{"compound": "CsHf2Cl9", "space_group": "P2/c", "system": "Nb on Hf's site", "method": "the study of a defect in HSE06 (on r2SCAN+rVV10's structures)", "defect acceptor charge transition level (CTL) relative to EV from the HSE06 hybrid functional [eV]": 4.06, "min(ET − EV, EC − ET) for the deepest defect level in HSE06 [eV]": 2.21, "EC − ED of the dopant (HSE06) [eV]": 3.00}
{"compound": "zinc-blende gallium monoarsenide", "system": "Mn_Ga", "method": "the study of a defect in HSE06 (with r2SCAN's lattice and size correction)", "defect acceptor charge transition level (CTL) relative to EV from the HSE06 hybrid functional [eV]": 0.30, "min(ET − EV, EC − ET) for the deepest defect level in HSE06 [eV]": 0.30}